{"formula": "Cu1 Ga5 Pd6", "sg": "P2/m, #10", "xc": "r²SCAN", "Pd 4d projected DOS at the Fermi level (states/eV per Pd atom)": 0.26, "Cu 3d projected DOS at the Fermi level (states/eV per Cu atom)": 0.12, "Ga 4s projected DOS at the Fermi level (states/eV per Ga atom)": 0.093, "Ga 4p projected DOS at the Fermi level (states/eV per Ga atom)": 0.33}
{"formula": "Ag6 Cu3 In2", "sg": "C2/m, #12", "xc": "r²SCAN", "volume per atom [Å3/atom]": 16.5}
{"formula": "Ca1 Co2 Ge1 Si1", "sg": "I4mm, #107", "case": "(101) face, Co termination above Ge and, on the other side, Ca termination above Co", "xc": "r²SCAN", "γ_avg [J/m^2]": 1.91, "mean direction-averaged surface stress (tensile positive) [N/m]": 0.8}
{"formula": "D03 FeCo3", "case": "300 K", "xc": "r²SCAN", "third- to second-order force ratio F3/F2 in percent at classical thermal displacements": 14, "% of heat-carrying phonon scattering from 4ph processes": 20, "percentage of lattice thermal conductivity from wave-like tunnelling": 1}
{"formula": "Nd1 Pt1 Sb1", "sg": "P6_3mc, #186", "xc": "r²SCAN", "density of states at the Fermi level [per eV per atom]": 0.25}
{"formula": "Ag2 Ca1 Se4 Si1", "sg": "I222, #23", "xc": "r²SCANh", "E_form [eV atom⁻¹]": -0.84}
{"formula": "Au1 Mg3 Rh4", "sg": "P4/mmm, #123", "xc": "PBEsol+DMFT", "maximum dynamically screened moment of a d shell in the paramagnetic state [Bohr magnetons]": 0.153, "highest instantaneous on-site magnetic moment of the d electrons [Bohr magnetons]": 1.079, "effective mass enhancement": 1.248}
{"formula": "Sr2AgAu6Al", "sg": "C2/m", "xc": "r²SCAN", "electric field gradient (EFG) Vzz at aluminum nuclei [×10²¹ V/m²]": -2.58, "asymmetry parameter of the electric field gradient at Al": 0.26, "Al quadrupolar coupling constant CQ (absolute value) [MHz]": 9.14, "maximum aluminum nuclear quadrupole resonance (NQR) frequency [MHz]": 2.70}
{"formula": "hexagonal ZnIn2S4", "sg": "P-3m1, #164", "xc": "r²SCAN + spin-orbit coupling", "remark": "The undoped crystal's own electrons and holes change the coefficient by 10 μV/K or more up to 10¹⁹ per cm³ at 600 K and up to 10²⁰ at 900 K, and the second set's often at heavier doping and lower temperature too. Those values, of which some even have their sign reversed, hang on the gap, and on giving electrons and holes the same relaxation time. r2SCAN usually makes a gap too narrow. HSE06 gives these bands a gap of 1.00 eV", "ratio of a-axis electrical conductivity to relaxation time at 300 K without doping [×10¹⁸ per Ω m s]": 0.00016, "ratio of a-axis electrical conductivity to relaxation time at 600 K without doping [×10¹⁸ per Ω m s]": 0.061, "ratio of a-axis electrical conductivity to relaxation time at 900 K without doping [×10¹⁸ per Ω m s]": 0.51}
{"formula": "Co1 Ni1 Ta1", "sg": "Cmcm, #63", "xc": "PBEsol", "density of states within about 0.2 eV of the Fermi energy [states/eV per atom]": 0.741, "G_VRH [GPa]": 94.68, "modulus of elasticity (Hill average) [GPa]": 252.5, "Poisson's ratio νH in the Hill approximation": 0.334, "polycrystalline longitudinal sound velocity [km s⁻¹]": 5.379, "polycrystalline transverse sound velocity [km s⁻¹]": 2.688}
{"formula": "MgPdZn", "sg": "Cmcm", "xc": "r²SCAN", "remark": "metallic, and in good metals electrons carry most of the heat", "B/G ratio": 2.45, "longitudinal acoustic velocity [km s⁻¹]": 4.67, "sound velocity vT (shear mode) [km s⁻¹]": 2.40, "Debye-averaged speed of sound [km s⁻¹]": 2.69, "Debye temperature [K]": 323, "κ_min [W m-1 K-1]": 0.86}
{"formula": "As1 H1 K1 Rb1", "sg": "Cm, #8", "xc": "r²SCAN+rVV10", "E_above_hull [meV atom⁻¹]": 27, "E_coh [eV atom⁻¹]": 2.23, "crystal density [g/cm³]": 2.48}